According to r²SCAN, Ni₇Al (I4/mmm) has a shear modulus μ of 100 GPa and an elastic modulus (E) of 257 GPa.
According to r2SCAN+rVV10, Al₂Te₅ (C2/m) has a shear modulus μ of 13.5 GPa, an elastic modulus (E) of 33.0 GPa, a Poisson ratio (ν) of 0.22, a ρ_calc of 5.05 g/cm³, an incompressibility K of 17.8 GPa and a universal anisotropic index of 1.4.
According to r²SCAN, CuV₃O₈ (Cm) has a shear modulus μ of 26.1 GPa, an elastic modulus (E) of 70.6 GPa, a Poisson ratio (ν) of 0.35, a ρ_calc of 3.86 g/cm³ and an incompressibility K of 53.0 GPa.
According to r²SCAN, V₂RhPd₂ (I4/mmm) has a shear modulus μ of 86.7 GPa, an elastic modulus (E) of 226 GPa, a Poisson ratio (ν) of 0.31, a ρ_calc of 9.89 g/cm³, an incompressibility K of 194 GPa and a universal anisotropic index of 0.97.
At the GGA-PBEsol level, Ca₃Ag₄ (R3̄) shows a shear modulus μ of 17 GPa and an elastic modulus (E) of 45 GPa.
At the r²SCAN level, Ti₃N₂S (P6₃/mmc) shows a shear modulus μ of 158 GPa, an elastic modulus (E) of 383 GPa, a Poisson ratio (ν) of 0.22, a ρ_calc of 5.08 g/cm³, an incompressibility K of 225 GPa and a universal anisotropic index of 0.10.
According to r2SCAN+D4, Ge2Si5H2 (Cm) has a shear modulus μ of 19 GPa and an elastic modulus (E) of 46 GPa.
At the r²SCAN level, Hf4FeRu3 (Pmmm) shows a shear modulus μ of 101 GPa, an elastic modulus (E) of 259 GPa, a Poisson ratio (ν) of 0.28, a ρ_calc of 13.5 g/cm³, an incompressibility K of 195 GPa and a universal anisotropic index of 0.31.